Ac2AgOP2 [C2/m, No. 12] was studied in DFT-r2SCAN, where its theoretical minimum direct energy gap equals 0.64 eV and its theoretical band gap with SOC equals 0.51 eV.
Within DFT-r2SCAN, perovskite lanthanum rhodate is found to have an occupation n_2p per O atom of 4.8 and a normalized first moment of the occupied O 2p projected density of states about the VBM of -3.94 eV.
AlCo2Ga [Fm-3m, No. 225] was studied in DFT-HSE06, where its lowest optical-branch frequency at the BZ center (negative for an imaginary mode) equals 247.0 1/cm.
NbPt2S2Se4 [P3m1, No. 156] was studied in r²SCAN+D3(BJ), where its lowest optical-branch frequency at the BZ center (negative for an imaginary mode) equals 20.67 1/cm.
Within DFT-r2SCAN, O2SSeSr2Zn2 [P3m1, No. 156] is found to have a refractive index n_⊥ for polarisation normal to c of 2.210 and a refractive index n_c (E ∥ c) of 2.004.
thallium bismuth telluride (TlBiTe2) [R-3m, No. 166] was studied in DFT-HSE06, where its theoretical minimum direct energy gap equals 0.68 eV and its theoretical band gap with SOC equals 0.00 eV.
UCr6P4 [Pmmn] was studied in DFT-r2SCAN, where its D_calc equals 7.22 g/cm³.
Within r²SCAN+U, Ni2O24P6V3W [P1, No. 1] is found to have a shortest P–O distance of 1.49 angstrom, a shortest W–O distance of 1.91 angstrom, a shortest V–O distance of 1.92 angstrom and a shortest Ni–O distance of 2.08 angstrom.